formula; symmetry; functional; remark; result
SrNb₂O₅; No. 65; r²SCAN; -; "unit cell volume 198.5 Å³; number of formula units Z 2; volume per atom 12.41 Å³"
Au3N; Pm-3m; MACE-MPA-0 (machine-learned potential); -; "conventional cell volume 80.69 Å³; number of formula units Z 1; volume per atom 20.17 Å³"
Tl₂BiO₅; No. 15; r²SCAN; -; conventional cell volume (Z = 4) 488.5 Å³
LaO₂; No. 71; WC; -; "unit cell volume 195.7 Å³; number of atoms in the cell 12; volume per atom 16.31 Å³"
FePd₆; No. 12; r²SCAN; -; "unit cell volume 204.8 Å³; number of atoms in the cell 14"
Na2InRhSe4; P2/m; GGA-PBEsol; -; "cell volume (8 atoms) 175.7 Å³; volume per atom 21.97 Å³"
CeNiMg; No. 189; SevenNet-l3i5 (machine-learned potential); -; unit-cell volume (Z = 3) 185.2 Å³
Na₃NbSe₄; No. 31; r²SCAN+rVV10; -; "volume of the conventional unit cell 471.0 Å³; number of atoms in the cell 16"
Rb₂Ga₄O₇; No. 162; r²SCAN; -; unit-cell volume (Z = 1) 160.2 Å³
Ta₂ZrN₃; No. 174; GGA-PBE; -; "unit-cell volume 72.80 Å³; number of formula units Z 1; volume per atom 12.13 Å³"
Tm₄Ni₂InGe₄; No. 12; GGA-PBE; -; "volume of the unit cell 426.8 Å³; number of formula units Z 2"
KBaSb; No. 189; N12; -; "volume of the unit cell 362.2 Å³; number of atoms in the cell 9"
HfV₃O₉; No. 40; r²SCAN+U; -; "cell volume 981.8 Å³; number of atoms in the cell 52"
PtAu₂AgIn₂; No. 160; r²SCAN; -; "unit cell volume (hexagonal axes, Z = 3) 382.4 Å³; volume per atom 21.24 Å³"
Li₂SrCa₂O₄; No. 194; r²SCAN; -; volume of the unit cell (18 atoms) 226.8 Å³
Sn4H8N2S2; C2/c; r²SCAN+rVV10+SOC; -; "volume of the conventional unit cell (64 atoms) 1045 Å³; volume per atom 16.33 Å³"
K₃InSb₂; No. 72; r²SCAN+rVV10; -; cell volume (Z = 4) 929.5 Å³
Nb₄MoGe₅Sb₅; No. 85; r²SCAN; -; "volume of the conventional unit cell 567.9 Å³; number of atoms in the cell 30; volume per atom 18.93 Å³"
Cd₂SnPbGe₂P₂As₂; No. 1; GGA-PBEsol; -; unit cell volume (Z = 1) 238.9 Å³
Co3Ga2Al2; R-3m; GGA-PBEsol; -; "conventional cell volume (hexagonal axes) 265.3 Å³; number of formula units Z 3"
B5AlP5As; P3m1; PET-OMat-S (machine-learned potential); -; unit cell volume (Z = 1) 160.5 Å³
CaPdGa2Si; C2; MS-PBEl; -; unit cell volume (Z = 2) 183.8 Å³
BO₂N; No. 25; SevenNet-0+D3(BJ) (machine-learned potential); -; unit cell volume (4 atoms) 41.91 Å³
SnC₂O₆; No. 21; RPBE; -; "unit cell volume (18 atoms) 226.7 Å³; volume per atom 12.59 Å³"
hafnium germanate; No. 65; GGA-PBE; -; "cell volume V 135.2 Å³; number of atoms in the cell 12"
Li(H2SeO3)(HSeO3); Pc; revPBE; it relaxed far from the starting structure; cell volume (24 atoms) 454.8 Å³
CdZn₅STe₅; No. 8; Stillinger-Weber (force field); -; unit cell volume (24 atoms) 664.0 Å³
RbKCd₂P₂; No. 164; BEEF-vdW; -; "unit cell volume 183.7 Å³; number of formula units Z 1"
Y₂CuAl₃; No. 194; r²SCAN+D3(BJ)-ATM; -; "cell volume V 227.7 Å³; number of formula units Z 2"
CsAg₃Cl₆; No. 1; r²SCAN+rVV10; -; "unit cell volume 254.0 Å³; number of formula units Z 1"
NbMo3Be3; P-6m2; r²SCAN+rVV10; -; "conventional cell volume 90.72 Å³; number of formula units Z 1"
Pt₂PdNi₃; No. 156; GGA-PBEsol; -; conventional cell volume (Z = 1) 77.68 Å³